r2SCAN predicts that tetragonal Cs2Mn6O7 (P42/mnm) has a magnetic moment per formula unit of 0.00 μB.